Simulation summary

Ni3Ge4 [C2/m]
functional: DFT (PBEsol)
unit cell volume (14 atoms): 194.3 Å³

TaNbW4 [P-1]
functional: DFT-LDA
unit cell volume: 191.0 Å³
number of atoms in the cell: 12